Computed values

Within r2SCAN meta-GGA, tetragonal ordered Cr2Ga0.5Al0.5 [No. 123] is found to have a V/N of 13.4 Å^3/atom.

Within r2SCAN meta-GGA, BaRhIr2Ga4 [R-3m] is found to have a DOS at EF of 0.39 per eV per atom.

orthorhombic Y3RhIr2In2Ge [No. 38] was studied in r2SCAN meta-GGA, where its reflectance at 450 nm equals 51 %, its reflectance at 550 nm equals 46 %, its reflectance at 633 nm equals 49 % and its reflectance at 650 nm equals 51 %.

Within r2SCAN+U, trigonal FeScIrO6 [No. 163] (for T = 600 K) is found to have a frequency at 50% cumulative lattice thermal conductivity for 100 nm grains of 73 cm^-1 and a frequency at 90% cumulative lattice thermal conductivity for 100 nm grains of 296 cm^-1.

Sc2GeTe [R-3m] was studied in SCAN, where its density of states within about 0.2 eV of the Fermi energy equals 0.146 states/eV per atom.

monoclinic KYbSiS4 [No. 4] (at the r2SCAN geometry) was studied in r2SCAN0, where its calculated E_gap equals 3.67 eV. When KYbSiS4 (monoclinic) is measured, the band gap is 2.34 eV (single crystal).

Within DFT (PBEsol), Nb3Zn2In [P4/mmm] is found to have a ΔEf of -0.05 eV atom⁻¹.

Within r2SCAN meta-GGA, Mg2Ir6B [Fm-3m] is found to have an ε2^inter(3 eV) of 13 and an ε2^inter(5 eV) of 8.6.

Co9FeO20 [P-1] was studied in r2SCAN+U+rVV10, where its ∂Eg/∂p equals 3.5 meV/GPa, its calculated band gap volume deformation potential equals -0.17 eV, its d ln M/d ln V equals 0.30 and its bulk modulus of elasticity equals 47.3 GPa.

monoclinic Li3LaY2Te6 [No. 12] was studied in r2SCAN + SOC, where its spin splitting of the valence band equals 0.00 meV, its k-linear spin-splitting coefficient of the valence band equals 0.00 eV Å, its CB spin splitting equals 0.00 meV and its spin-splitting coefficient α for conduction electrons equals 0.00 eV Å.

tetragonal Y4Au5In [No. 123] was studied in r2SCAN meta-GGA, where its unscreened intraband plasma energy equals 4.70 eV, its minimum unscreened plasma energy over polarizations equals 3.81 eV, its lowest plasmon energy equals 12.08 eV, its localized surface plasmon resonance quality factor −ε1/ε2 at 633 nm equals 0.50, its solar absorptance αs (opaque) equals 36 % and its light transmittance τv of a 10 nm layer equals 36 %.

Within r2SCAN+rVV10 shifted to the HSE06 gap, monoclinic K2TcI2Cl4 [No. 12] is found to have an index of refraction for b-polarized light (589 nm) of 2.12, a refractive index (589 nm, 17° from c) of 2.12 and a refractive index for 589 nm light polarised at an angle of 52° to the a-axis of 2.55.

The Sr 3d core level of SrAgP [P63/mmc] (reference: strontium, in space group 225) was studied in r2SCAN meta-GGA, where its binding energy relative to the valence band maximum equals 133.92 eV, its BE shift equals -0.28 eV, its ΔBE (initial-state contribution) equals -0.95 eV and its final-state relaxation component of ΔBE equals 0.67 eV.

Pt in contact with BP (001) was studied in r2SCAN with HSE06 band edges (remark: this method failed a lab check: a barrier's change between two contacts on one III–V crystal; this method failed a lab check: a barrier's change between two nitrides or other such compounds on Si or Ge), where its n-type barrier height equals 1.37 eV and its p-type barrier height equals 0.579 eV.

AcOCl [P4/nmm] was studied in r2SCAN meta-GGA, where its principal EFG component Vzz at the Cl site equals -0.72 ×10²¹ V/m², its ηQ(Cl) equals 0.00, its absolute value of eQV_zz/h at the chlorine nucleus equals 1.43 MHz and its highest ν_NQR(Cl) equals 0.714 MHz.

Ta4CoC2 [P63/mmc] was studied in r2SCAN meta-GGA, where its maximum local magnetic moment equals 1.59 Bohr magnetons, its saturation magnetization equals 0.00 T, its modulus of the electron spin polarization P(EF) equals 0.00 % and its energy by which FM order is favored over the best competing order equals -21 meV per magnetic atom.